Calculated properties

Crystal	Symmetry	Theory	Result
AgBS2	P21	DFT-r2SCAN	refractive index with the optical electric field at polar angle 86° from the z-axis and azimuthal angle 0° from the x-axis 2.275; nb 2.438; refractive index with the optical electric field at polar angle 4° from the z-axis and azimuthal angle 180° from the x-axis 2.659
Zr2(AsO4)2(SO4)	Cc	DFT-r2SCAN	refractive index with the optical electric field at polar angle 16° from the z-axis and azimuthal angle 0° from the x-axis 1.669; nb 1.700; refractive index with the optical electric field at polar angle 74° from the z-axis and azimuthal angle 180° from the x-axis 1.701
Rb2Ga2P2S9	Pmn2_1	r²SCAN and r²SCAN+rVV10	refractive index for light polarized along the a axis 1.994; nb 1.957; n (E ∥ c) 1.985